Simulation summary

cubic yttrium(III) oxide [Ia$\bar{3}$], Mg-on-Y substitution, site 24d at 0.28 0 0.25
functional: DD-RSH-CAM
remark: further charges may be stable
luminescence band width at room temperature for capture of an electron by the defect with charge 0: 0.74 eV

Sc2Mo3O12 [Pbcn], interstitial Sc
functional: r2SCAN with HSE06 band edges
remark: further charges may be stable
free-to-bound emission linewidth at room temperature (hole capture in charge state +2): 0.78 eV

trigonal SrCa$_{2}$P$_{2}$ [P$\bar{3}$m1], Ca vacancy
functional: r2SCAN+rVV10 with HSE06 band edges
luminescence band width at room temperature for capture of an electron by the defect with charge +2: 0.31 eV

RbZn4(BO3)3 [P2/c], B vacancy, site 2f at 0.5 0.65 0.25
functional: r2SCAN with HSE06 band edges
remark: further charges may be stable
free-to-bound emission linewidth at room temperature (hole capture in charge state -2): 0.75 eV

rhombohedral ditin trioxide [R$\bar{3}$], F-on-O substitution
functional: r2SCAN+rVV10 with HSE06 band edges
remark: further charges may be stable
luminescence band width at room temperature for capture of an electron by the defect with charge 0: 0.64 eV

tetragonal Al$_{2}$GeSe [I$\bar{4}$2d], Se-on-Al antisite defect
functional: r2SCAN with HSE06 band edges
remark: further charges may be stable
luminescence band width at room temperature for capture of an electron by the defect with charge 0: 0.24 eV

RbTmO2 [R-3m], Tm on Rb's site
functional: r2SCAN with HSE06 band edges
remark: further charges may be stable
free-to-bound emission linewidth at room temperature (hole capture in charge state +1): 0.66 eV

monoclinic V$_{2}$WO$_{8}$ [Cm], H interstitial
functional: r2SCAN with HSE06 band edges
remark: further charges may be stable
free-to-bound emission linewidth at room temperature (hole capture in charge state 0): 0.54 eV

tetragonal MnAlSi [I4mm], Sb-on-Si substitution
functional: r2SCAN with HSE06 band edges
remark: further charges may be stable
free-to-bound emission linewidth at room temperature (hole capture in charge state 0): 0.24 eV

tetragonal BaMgBiF [P4/nmm], Bi vacancy
functional: r2SCAN+rVV10 with HSE06 band edges
free-to-bound emission linewidth at room temperature (hole capture in charge state 0): 0.28 eV

rhombohedral Ca$_{2}$Hf$_{7}$O$_{16}$ [R$\bar{3}$], N-on-O substitution, site 6c at 0 0 0.43
functional: r2SCAN with HSE06 band edges
remark: further charges may be stable
luminescence band width at room temperature for capture of an electron by the defect with charge 0: 0.72 eV

tetragonal Hg$_{2}$CdZnS$_{4}$ [I$\bar{4}$2m], Cr-on-Zn substitution
functional: r2SCAN with HSE06 band edges
remark: further charges may be stable
luminescence band width at room temperature for capture of an electron by the defect with charge +2: 0.36 eV

tetragonal Zn$_{3}$BeSe$_{4}$ [I$\bar{4}$2m], Se self-interstitial
functional: r2SCAN with HSE06 band edges
luminescence band width at room temperature for capture of an electron by the defect with charge +1: 0.29 eV

trigonal Ag$_{2}$InGaO$_{4}$ [P$\bar{3}$m1], In-on-Ag antisite defect
functional: r2SCAN with HSE06 band edges
remark: further charges may be stable
free-to-bound emission linewidth at room temperature (hole capture in charge state +1): 0.38 eV

rhombohedral sodium lutetium sulfide [R$\bar{3}$m], N-on-S substitution
functional: r2SCAN with HSE06 band edges
luminescence band width at room temperature for capture of an electron by the defect with charge 0: 0.46 eV

monoclinic dysprosium(III) iodate [P2$_{1}$/c], S-on-O substitution, site 4e at 0.37 0.66 0.05
functional: r2SCAN with HSE06 band edges
remark: further charges may be stable
luminescence band width at room temperature for capture of an electron by the defect with charge +4: 0.56 eV

orthorhombic ScAsS$_{3}$ [Pnma], As-on-S antisite defect, site 4c at 0.3 0.25 0.21
functional: r2SCAN+rVV10 with HSE06 band edges
free-to-bound emission linewidth at room temperature (hole capture in charge state -1): 0.32 eV

lanthanum hafnium oxide pyrochlore, N-on-O substitution, site 8a at 0.12 0.12 0.12
functional: r2SCAN with HSE06 band edges
luminescence band width at room temperature for capture of an electron by the defect with charge 0: 0.58 eV

2H-copper scandium oxide [P6$_{3}$/mmc], F-on-O substitution
functional: r2SCAN with HSE06 band edges
remark: further charges may be stable
free-to-bound emission linewidth at room temperature (hole capture in charge state -1): 0.50 eV

monoclinic Ba$_{2}$Ca(BO$_{3}$)$_{2}$ [C2/m], K-on-Ba substitution
functional: r2SCAN with HSE06 band edges
remark: further charges may be stable
luminescence band width at room temperature for capture of an electron by the defect with charge 0: 0.73 eV

wurtzite beryllium telluride, Ga-on-Be substitution
functional: r2SCAN with HSE06 band edges
free-to-bound emission linewidth at room temperature (hole capture in charge state 0): 0.27 eV

SrSnO3 [Cmcm], Sr vacancy
functional: r2SCAN with HSE06 band edges
remark: further charges may be stable
luminescence band width at room temperature for capture of an electron by the defect with charge -1: 0.64 eV

orthorhombic lutetium molybdate [Pbcn], Lu self-interstitial
functional: r2SCAN with HSE06 band edges
free-to-bound emission linewidth at room temperature (hole capture in charge state +2): 0.77 eV

tetragonal SrBe$_{2}$N$_{2}$ [I4/mcm], Si-on-N substitution
functional: r2SCAN with HSE06 band edges
free-to-bound emission linewidth at room temperature (hole capture in charge state -1): 0.53 eV

monoclinic AuAsO$_{4}$ [C2/c], H interstitial
functional: r2SCAN with HSE06 band edges
free-to-bound emission linewidth at room temperature (hole capture in charge state 0): 0.58 eV

K2NiF4-type C2S [I4/mmm], Si vacancy
functional: r2SCAN with HSE06 band edges
luminescence band width at room temperature for capture of an electron by the defect with charge -3: 0.61 eV

Zr2Pt2GaSb [I-42d], O on Sb's site
functional: r2SCAN with HSE06 band edges
remark: further charges may be stable
free-to-bound emission linewidth at room temperature (hole capture in charge state -2): 0.18 eV

HfO2 [Pca21], Ta on Hf's site
functional: r2SCAN with HSE06 band edges
remark: further charges may be stable
free-to-bound emission linewidth at room temperature (hole capture in charge state 0): 0.65 eV

alpha-quartz-type aluminum orthophosphate, H interstitial
functional: r2SCAN with HSE06 band edges
free-to-bound emission linewidth at room temperature (hole capture in charge state -1): 1.03 eV

RbBaScSi3O9 [P21/c], Sr on Rb's site
functional: r2SCAN with HSE06 band edges
remark: further charges may be stable
free-to-bound emission linewidth at room temperature (hole capture in charge state 0): 0.60 eV

monoclinic Ba$_{2}$LaAg$_{5}$S$_{6}$ [C2/m], F-on-S substitution, site 4i at 0.41 0 0.26
functional: r2SCAN with HSE06 band edges
luminescence band width at room temperature for capture of an electron by the defect with charge 0: 0.37 eV

rhombohedral ZnGaAsS [R3m], Zn vacancy
functional: r2SCAN with HSE06 band edges
remark: further charges may be stable
luminescence band width at room temperature for capture of an electron by the defect with charge -1: 0.43 eV